When monoclinic FeNiPt (Cm) is calculated with r²SCAN, the g(EF) is 0.70 per eV per atom. When hexagonal Zr3CoNiPdAl3 (P-6) is calculated with r²SCAN, the g(EF) is 0.40 per eV per atom. When Mg3Rh4Sn (P4/mmm) is calculated with r²SCAN, the g(EF) is 0.33 per eV per atom. When Sc2InSb (I-4m2) is calculated with r²SCAN, the g(EF) is 0.47 per eV per atom. When SrPd2Zn2 (I4/mmm) is calculated with r²SCAN, the g(EF) is 0.33 per eV per atom. We ran r²SCAN on orthorhombic La3Pt5Zn6 (Pmmn) and found that its g(EF) is 0.54 per eV per atom. We ran r²SCAN on tetragonal PdCu4Ga4 (I4/mmm) and found that its g(EF) is 0.25 per eV per atom. When La2MgSnN (P4/mmm) is calculated with r²SCAN, the g(EF) is 0.48 per eV per atom.